Simulation summary

When electrons in P-WCu₂S₄ is calculated with r2SCAN with spin–orbit coupling, the Seebeck coefficient at 600 K (doping 1e+18 per cm³) is -672 μV/K, the Seebeck coefficient at 600 K (doping 1e+19 per cm³) is -474 μV/K, the Seebeck coefficient at 600 K (doping 1e+20 per cm³) is -279 μV/K and the Seebeck coefficient at 600 K (doping 1e+21 per cm³) is -115 μV/K.

We ran r2SCAN+rVV10 on Fd-3m ZnGa2O4(100) on I-42m Cu2HgSiTe4(001) and found that its shortest distance across is 1.89 Å and its interface dipole is 1.19 eV.

We ran r2SCAN+rVV10 on SbBO₃ [C2/c] and found that its electron mass (along b) is 1.4 m_e, its electron mass (at 9° from c) is 1.4 m_e and its electron mass (at 9° from the normal to the bc plane) is 8.7 m_e.

When electrons in CaPtP [Pmc21] is calculated with r2SCAN with spin–orbit coupling (remark: The undoped crystal's own electrons and holes change the coefficient by 10 μV/K or more up to 10²⁰ per cm³ at 300 K, up to 10²⁰ at 600 K and up to 10²¹ at 900 K, and the second set's often at heavier doping and lower temperature too. Those values hang on the overlap, and on giving electrons and holes the same relaxation time. r2SCAN can close a real gap. HSE06 gives these bands no gap), the Seebeck coefficient at 300 K (doping 1e+18 per cm³) is -23 μV/K, the Seebeck coefficient at 300 K (doping 1e+19 per cm³) is -25 μV/K, the Seebeck coefficient at 300 K (doping 1e+20 per cm³) is -35 μV/K and the Seebeck coefficient at 300 K (doping 1e+21 per cm³) is -49 μV/K.

We ran r2SCAN on IrMn₂ [Cmcm] and found that its elastic constant (C11) is 237 GPa, its elastic constant (C12) is 121 GPa, its elastic constant (C13) is 119 GPa, its elastic constant (C22) is 259 GPa, its elastic constant (C23) is 102 GPa and its elastic constant (C33) is 238 GPa.

We ran vdW-DF2 on BaAg2Se2 [P-3m1] (on the lattice of SrAg2Se2) and found that its lowest optical phonon at the zone centre (negative if imaginary) is 41.83 cm⁻¹.

We ran HSE06 on electrons in TbCl2F [C2/c] and found that its highest power factor over relaxation time (300 K) is 14 ×10¹⁰ W/(m K² s), its highest power factor over relaxation time (600 K) is 36 ×10¹⁰ W/(m K² s) and its highest power factor over relaxation time (900 K) is 51 ×10¹⁰ W/(m K² s).

We ran HSE06 on N on O's site in amorphous InGaZnO4 (mean over sites) (remark: this method failed its lab check; a learned potential made the glass) and found that its transition level above valence band (+1/0) is 1.81 eV, its transition level below conduction band (+1/0) is 0.88 eV, its transition level above valence band (0/-1) is 1.69 eV, its transition level below conduction band (0/-1) is 1.00 eV, its transition level above valence band (+1/-1) is 1.75 eV and its transition level below conduction band (+1/-1) is 0.94 eV.